Computed values

Within r2SCAN, MnFeAl2 (Pmmm) is found to have a mean Bader basin volume (Mn) of 15.7 Å³, a mean Bader basin volume (Fe) of 18.3 Å³ and a mean Bader basin volume (Al) of 9.5 Å³.